First-principles data

tetragonal AlCuN [I-42d] / r2SCAN meta-GGA / magnetic moment: 0.0 μB/atom